First-principles data

formula & space group & system & theory & remark & lattice thermal conductivity along the c axis at 300 K [W/(m K)] & expt. \\
\hline
zincblende aluminum monophosphide & - & +1% axial strain in the [111] direction & DFT-PBEsol & doubtful & 81.91 & unstrained AlP (sphalerite, F-43m): thermal conductivity = 92 W/(m K) (300 K) \\
tetragonal Ge$_{2}$Si & I4$_{1}$/amd & (001) in-plane biaxial strain of +3% & DFT-PBEsol & doubtful & 31.79 & - \\